Simulation summary

We ran r²SCAN+rVV10 with HSE06 band edges on Cl_{O} in C₆H₄CsNO₃ [P2₁/c, monoclinic] (Wyckoff position 4e at (0.14, 0.49, 0.16)) (remark: further charges may be stable) and found that its zero phonon line (electron capture at charge +1) is 1.97 eV, its relaxation energy (electron capture at charge +1) is 0.60 eV, its mean phonon energy (electron capture at charge +1) is 152 meV, its classical barrier to nonradiative capture (electron capture at charge +1) is 0.78 eV and its emission peak if radiative (electron capture at charge +1) is 1.37 eV.
When O_{N} in cation-ordered wurtzite Zn₃WN₄ (position 2a, x/a = 0, y/b = 0.83, z/c = 0.15) is calculated with r²SCAN with HSE06 band edges, the zero phonon line (hole capture at charge 0) is 3.10 eV, the relaxation energy (hole capture at charge 0) is 0.51 eV, the mean phonon energy (hole capture at charge 0) is 82 meV, the lower bound on the Huang Rhys factor (hole capture at charge 0) is 6.2, the classical barrier to nonradiative capture (hole capture at charge 0) is 3.28 eV and the emission peak if radiative (hole capture at charge 0) is 2.59 eV.
When V_{N} in Zr₂N₂Se [P6₃/mmc, hexagonal] is calculated with r²SCAN with HSE06 band edges (remark: further charges may be stable), the zero phonon line (electron capture at charge +2) is 0.69 eV, the relaxation energy (electron capture at charge +2) is 0.34 eV, the mean phonon energy (electron capture at charge +2) is 40 meV, the lower bound on the Huang Rhys factor (electron capture at charge +2) is 8.6, the classical barrier to nonradiative capture (electron capture at charge +2) is 0.09 eV and the emission peak if radiative (electron capture at charge +2) is 0.35 eV.
When N on O's site in Cd4OS3 [Pmn21] is calculated with r²SCAN with HSE06 band edges, the zero phonon line (hole capture at charge -1) is 0.98 eV, the relaxation energy (hole capture at charge -1) is 0.28 eV, the mean phonon energy (hole capture at charge -1) is 25 meV, the lower bound on the Huang Rhys factor (hole capture at charge -1) is 11.0, the classical barrier to nonradiative capture (hole capture at charge -1) is 0.44 eV and the emission peak if radiative (hole capture at charge -1) is 0.70 eV.
When Ni vacancy in Ti2Ni2GaSb [I-42d] is calculated with r²SCAN with HSE06 band edges, the zero phonon line (electron capture at charge +1) is 0.50 eV, the relaxation energy (electron capture at charge +1) is 0.12 eV, the mean phonon energy (electron capture at charge +1) is 25 meV, the lower bound on the Huang Rhys factor (electron capture at charge +1) is 4.7, the classical barrier to nonradiative capture (electron capture at charge +1) is 0.32 eV and the emission peak if radiative (electron capture at charge +1) is 0.39 eV.
When Seᵢ in Mg₂GeSe₄ [Pnma, orthorhombic] is calculated with r²SCAN with HSE06 band edges (remark: further charges may be stable), the zero phonon line (electron capture at charge +1) is 1.86 eV, the relaxation energy (electron capture at charge +1) is 0.68 eV, the emission peak if radiative (electron capture at charge +1) is 1.18 eV and the emission width at 300 K (electron capture at charge +1) is 0.45 eV.
We ran r²SCAN with HSE06 band edges on Tl_{Pb} in Pb₆B₁₀O₂₁ [P1̄, triclinic] (Wyckoff site 2i, x = 0.34, y = 0.14, z = 0.7) and found that its zero phonon line (electron capture at charge 0) is 3.25 eV, its relaxation energy (electron capture at charge 0) is 1.28 eV, its mean phonon energy (electron capture at charge 0) is 59 meV, its classical barrier to nonradiative capture (electron capture at charge 0) is 0.75 eV, its emission peak if radiative (electron capture at charge 0) is 1.96 eV and its emission width at 300 K (electron capture at charge 0) is 0.72 eV.
We ran r²SCAN with HSE06 band edges on Al_{Mg} in Cu₂MgSiSeS₃ [Cm, monoclinic] and found that its zero phonon line (hole capture at charge 0) is 2.22 eV, its relaxation energy (hole capture at charge 0) is 0.37 eV, its mean phonon energy (hole capture at charge 0) is 32 meV, its lower bound on the Huang Rhys factor (hole capture at charge 0) is 11.8, its classical barrier to nonradiative capture (hole capture at charge 0) is 2.29 eV and its emission peak if radiative (hole capture at charge 0) is 1.85 eV.
When Gd_{Cu} in Cu₂WO₄ [P1̄, triclinic] (Wyckoff site 2i, x = 0.22, y = 0.7, z = 0.4) is calculated with r²SCAN with HSE06 band edges (remark: further charges may be stable), the zero phonon line (hole capture at charge +1) is 1.37 eV, the relaxation energy (hole capture at charge +1) is 0.32 eV, the mean phonon energy (hole capture at charge +1) is 70 meV, the lower bound on the Huang Rhys factor (hole capture at charge +1) is 4.7, the classical barrier to nonradiative capture (hole capture at charge +1) is 0.84 eV and the emission peak if radiative (hole capture at charge +1) is 1.05 eV.
When interstitial P in Ba3In2P4 [C2/c] is calculated with r²SCAN+rVV10 with HSE06 band edges, the zero phonon line (electron capture at charge 0) is 1.10 eV, the relaxation energy (electron capture at charge 0) is 0.43 eV, the mean phonon energy (electron capture at charge 0) is 24 meV, the lower bound on the Huang Rhys factor (electron capture at charge 0) is 18.0, the classical barrier to nonradiative capture (electron capture at charge 0) is 0.26 eV and the emission peak if radiative (electron capture at charge 0) is 0.67 eV.
When O vacancy in ZrMo2O8 [C2/m] (site 4i at 0.16 0 0.28) is calculated with DD-RSH-CAM (remark: further charges may be stable), the zero phonon line (hole capture at charge +1) is 4.24 eV, the relaxation energy (hole capture at charge +1) is 1.36 eV, the mean phonon energy (hole capture at charge +1) is 93 meV, the lower bound on the Huang Rhys factor (hole capture at charge +1) is 14.6, the classical barrier to nonradiative capture (hole capture at charge +1) is 1.53 eV and the emission peak if radiative (hole capture at charge +1) is 2.88 eV.
We ran r²SCAN with HSE06 band edges on Scᵢ in Bi₃ScO₆ [R3̄, rhombohedral] (remark: further charges may be stable) and found that its zero phonon line (hole capture at charge +1) is 1.96 eV, its relaxation energy (hole capture at charge +1) is 0.74 eV, its emission peak if radiative (hole capture at charge +1) is 1.22 eV and its emission width at 300 K (hole capture at charge +1) is 0.51 eV.